Simulation summary

PET-OMAD-S+D3(BJ) (machine-learned potential) gives BeCl2 [Fm-3m] a cell volume of 200.6 Å³ and a number of atoms in the cell of 12.

r2SCAN meta-GGA gives LaIrP2 [R-3m] a cell volume (hexagonal axes) of 224.4 Å³, a number of formula units Z of 3 and a volume per atom of 18.70 Å³.

optB86b-vdW gives Sc5In [P-62m] a unit cell volume (Z = 1) of 139.0 Å³.

r2SCAN meta-GGA gives Heusler Co2MnSi [Fm-3m] a cell volume V (Z = 4) of 174.1 Å³.

r2SCAN meta-GGA gives CsBaLaWO6 [R3] a unit-cell volume (hexagonal axes, Z = 3) of 489.0 Å³.

PBE+D3(BJ) predicts that Mo2Se3Te [P3m1] has a cell volume V of 124.6 Å³ and a number of formula units Z of 1.

rev-vdW-DF2 gives SnReS2Se2 [P3m1] a volume of the conventional unit cell (6 atoms) of 129.0 Å³.

GGA-PBEsol predicts that Nb3CuFe2 [P4/mmm] (remark: doubtful: it relaxed to a cell whose proportions differ from the given one's by over 8%) has a unit cell volume (Z = 1) of 85.13 Å³ and a volume per atom of 14.19 Å³.

vdW-DF3-opt2 predicts that HfTe5 [P21/m] has a unit-cell volume of 437.3 Å³ and a number of atoms in the cell of 12.

r2SCAN meta-GGA gives YRh2B2C [I4/mmm] a volume of the conventional unit cell (12 atoms) of 147.0 Å³.

GGA-PBEsol gives Nb2Co2GaBi [I-42d] a volume of the conventional unit cell of 398.7 Å³ and a number of atoms in the cell of 24.

rev-vdW-DF2 predicts that Tl3VS4 [I-43m] has a conventional cell volume (16 atoms) of 429.4 Å³.

HSEsol predicts that GaSI7 [Pc] has a volume of the conventional unit cell of 767.2 Å³ and a number of atoms in the cell of 18.

GGA-PBEsol gives Ti2TaMoSi4 [Pmm2] a unit cell volume of 118.0 Å³, a number of formula units Z of 1 and a volume per atom of 14.75 Å³.

r2SCAN meta-GGA gives Li5Cd4Al2VS12 [C2] a unit cell volume of 1044 Å³ and a number of atoms in the cell of 48.

r2SCAN meta-GGA gives HfTi2C2Sb2 [R-3m] a unit-cell volume (hexagonal axes, 21 atoms) of 367.7 Å³ and a volume per atom of 17.51 Å³.

DFT-LDA predicts that PbCdSn2S4 [C2/m] has a unit cell volume (Z = 2) of 366.3 Å³ and a volume per atom of 22.89 Å³.

r2SCAN meta-GGA gives Ba2Sr3Al5Ge [P-6m2] a unit cell volume (11 atoms) of 322.1 Å³.

GGA-PBEsol predicts that CdCN2 [P63/mmc] has a unit-cell volume (Z = 2) of 104.9 Å³ and a volume per atom of 13.12 Å³.

WC predicts that ordered K0.5Li0.5CuTe [P-3m1] has a volume of the conventional unit cell (6 atoms) of 136.3 Å³ and a volume per atom of 22.72 Å³.

r2SCAN meta-GGA gives Sc3Zr3OsBi2 [P-62m] a cell volume V (9 atoms) of 209.5 Å³ and a volume per atom of 23.28 Å³.

r2SCAN+D3(BJ) gives Zr6AlGaP [P-6] a unit cell volume of 179.3 Å³ and a number of atoms in the cell of 9.

rVV10 predicts that Mo2VSnS8 [Imm2] has a conventional cell volume of 471.0 Å³ and a number of atoms in the cell of 24.

PET-OMat-S+D3(BJ) (machine-learned potential) gives Al4AsSb3 [R3m] a unit cell volume (hexagonal axes) of 659.9 Å³, a number of formula units Z of 3 and a volume per atom of 27.49 Å³.

GGA-PBEsol predicts that FeNi5 [P4/mmm] has a cell volume (Z = 1) of 63.03 Å³ and a volume per atom of 10.51 Å³.

r2SCAN+D3 gives Ni3TeO6 [R3] a conventional cell volume (hexagonal axes, 30 atoms) of 307.5 Å³ and a volume per atom of 10.25 Å³.

GGA-PBEsol predicts that Gd3SbO3 [C2/m] (remark: not the ground state) has a unit cell volume (28 atoms) of 526.3 Å³ and a volume per atom of 18.80 Å³.

DFT-LDA predicts that K2TiBr6 [I4/m] has a unit cell volume (18 atoms) of 495.7 Å³.

r2SCAN+rVV10 predicts that AgHgMnCl5 [Cc] has a volume of the conventional unit cell (32 atoms) of 762.6 Å³.

r2SCAN meta-GGA gives Li2MgHfS4 [I-4m2] a unit-cell volume of 280.8 Å³ and a number of atoms in the cell of 16.

AM05 predicts that LiS [P-62m] has a volume of the conventional unit cell of 205.3 Å³ and a number of atoms in the cell of 12.

r2SCAN+D3 predicts that GdPt [Pnma] has a cell volume of 177.5 Å³ and a number of formula units Z of 4.